Calculated properties

With r2SCAN+rVV10 shifted to the HSE06 gap, we obtain for Ba3CaS6Sr2 (C2/m) a n(0) of 2.11, an electronic dielectric constant of 4.44, a real part of the complex refractive index at 589 nm of 2.20, a long-wavelength Δn of 0.007, a birefringence (λ = 589 nm) of 0.010 and an Abbe number (νd) of 16.